MgIrF6 in P312 by r2SCAN + spin-orbit coupling -> MCA constant -21.4 MJ/m³, anisotropy energy E_ani -13 meV per magnetic atom
Sr3Pd2Au2Sn4 in Immm by DFT (r2SCAN) -> bare intraband plasma frequency ħω_p 3.71 eV, lowest of the three principal unscreened plasma energies 2.35 eV, lowest plasmon energy 11.54 eV, plasmonic figure of merit −ε′/ε″ at 633 nm 0.60, solar absorptance at zero transmittance 44 %, luminous transmittance of a 10 nm thick film 47 %
Sc5Pd4Zn in P4/mmm by DFT (r2SCAN) -> shear modulus μ 35.4 GPa, elastic modulus 96.1 GPa, Poisson's ratio ν 0.36, mass per unit volume 6.61 g/cm3, incompressibility K 111 GPa, Ranganathan–Ostoja-Starzewski anisotropy index 0.85
ScCo3C in Pm-3m by DFT (r2SCAN) -> rms atomic displacement of scandium per Cartesian direction at 0 K 0.043 Å, rms atomic displacement of cobalt per Cartesian direction at 0 K 0.041 Å, rms atomic displacement of carbon per Cartesian direction at 0 K 0.053 Å
C7H8BrNO in P-1 by r2SCAN+rVV10 -> E above hull 240 meV/atom, atomization energy per atom 4.72 eV per atom, mass per unit volume 1.83 g/cm3
Ti3PtN in R-3c by DFT (r2SCAN) -> density of states at the Fermi level 0.54 per eV per atom
KIn2Sn2Br7 in Imm2 by r2SCAN + spin-orbit coupling -> hole-band spin splitting 40 meV, valence-band spin-splitting constant 0.24 eV Å, conduction-electron spin splitting 240 meV
Sn3Ge6Si in R3m by DFT (r2SCAN) -> E_form 0.07 eV per atom